Calculated properties

With DFT (r2SCAN), we obtain for Li8NbO6 [P-1] a cell volume V of 129.6 Å³ and a number of formula units Z of 1.
With DFT (r2SCAN), we obtain for Mn4FeIr [Cmmm] a conventional cell volume of 160.6 Å³ and a number of atoms in the cell of 12.